{"formula": "intermetallic Cu5Al (0001)", "sg": "P-62m", "xc": "the study of adsorption in BEEF-vdW (on RPBE's structures)", "σ_BEEF-vdW(ΔE_ads(S)) [eV]": 0.17}